Calculated properties

With PET-OMat-S (machine-learned potential), we obtain for PdNiGeSi (space group P21/m) a unit cell volume (Z = 2) of 115.7 Å³.
Calculations on La8OPd2S3Se2 (space group C2/m, monoclinic) with PBEsol yield a conventional cell volume (32 atoms) of 793.2 Å³.